Simulation summary

r2SCAN predicts that tetragonal Pd₄ZnZr₅ in P4/mmm, no. 123 has a field gradient Vzz (Zn) of 0.77 ×10²¹ V/m², a field gradient's asymmetry (Zn) of 0.00, a quadrupole coupling size (Zn) of 2.26 MHz and a highest NQR line (Zn) of 0.677 MHz.
r2SCAN predicts that La2RuZn in P21/m has a field gradient Vzz (Ru) of -6.72 ×10²¹ V/m², a field gradient's asymmetry (Ru) of 0.34, a quadrupole coupling size (Ru) of 74.8 MHz, a highest NQR line (Ru) of 21.9 MHz, a field gradient Vzz (Zn) of 3.94 ×10²¹ V/m² and a field gradient's asymmetry (Zn) of 0.27.
r²SCAN+rVV10 gives CsAuSe2S in C2/c a field gradient Vzz (Cs) of 3.57 ×10²¹ V/m², a field gradient's asymmetry (Cs) of 0.04, a quadrupole coupling size (Cs) of 0.296 MHz, a highest NQR line (Cs) of 0.063 MHz, a field gradient Vzz (Se) of 51.9 ×10²¹ V/m² and a field gradient's asymmetry (Se) of 0.69.
r²SCAN+U gives rhombohedral La₃Mn₂O₁₄Sb₃ in R3̄m, no. 166 a field gradient Vzz (La) of 8.83 ×10²¹ V/m², a field gradient's asymmetry (La) of 0.94, a quadrupole coupling size (La) of 44.0 MHz, a highest NQR line (La) of 8.54 MHz, a field gradient Vzz (Sb) of -15.3 ×10²¹ V/m² and a field gradient's asymmetry (Sb) of 0.01.
r²SCAN+rVV10 gives monoclinic CsS₄SiY in P2₁, no. 4 a field gradient Vzz (Cs) of 6.59 ×10²¹ V/m², a field gradient's asymmetry (Cs) of 0.35, a quadrupole coupling size (Cs) of 0.546 MHz, a highest NQR line (Cs) of 0.116 MHz, a field gradient Vzz (Y) of 3.81 ×10²¹ V/m² and a field gradient's asymmetry (Y) of 0.98.
r2SCAN predicts that TaNb2W5 in I4/mmm has a field gradient Vzz (Ta) of -5.32 ×10²¹ V/m², a field gradient's asymmetry (Ta) of 0.00, a quadrupole coupling size (Ta) of 408 MHz, a highest NQR line (Ta) of 87.3 MHz, a field gradient Vzz (Nb) of 0.98 ×10²¹ V/m² and a field gradient's asymmetry (Nb) of 0.00.
r2SCAN gives hexagonal Co₆LaSn₄ in P6̄m2, no. 187 a field gradient Vzz (La) of -3.97 ×10²¹ V/m², a field gradient's asymmetry (La) of 0.00, a quadrupole coupling size (La) of 19.8 MHz and a highest NQR line (La) of 4.24 MHz.
r2SCAN gives hexagonal C₂InSTa₄ in P6̄m2, no. 187 a field gradient Vzz (S) of 4.81 ×10²¹ V/m², a field gradient's asymmetry (S) of 0.00, a quadrupole coupling size (S) of 8.07 MHz and a highest NQR line (S) of 4.04 MHz.
r2SCAN predicts that BaSr3Ti4O12 in P4/mmm has a field gradient Vzz (Ba) of 1.30 ×10²¹ V/m², a field gradient's asymmetry (Ba) of 0.00, a quadrupole coupling size (Ba) of 7.41 MHz and a highest NQR line (Ba) of 3.71 MHz.
r2SCAN predicts that rhombohedral Os₃Pa₂Si in R3̄m, no. 166 has a field gradient Vzz (Si) of -1.90 ×10²¹ V/m² and a field gradient's asymmetry (Si) of 0.00.
r2SCAN gives tetragonal GeLaSc in I4/mmm, no. 139 a field gradient Vzz (La) of 1.08 ×10²¹ V/m², a field gradient's asymmetry (La) of 0.00, a quadrupole coupling size (La) of 5.39 MHz, a highest NQR line (La) of 1.15 MHz, a field gradient Vzz (Sc) of 1.41 ×10²¹ V/m² and a field gradient's asymmetry (Sc) of 0.37.
r²SCAN+rVV10 gives orthorhombic AtLuTe in Pmmn, no. 59 a field gradient Vzz (At) of -39.1 ×10²¹ V/m² and a field gradient's asymmetry (At) of 0.01.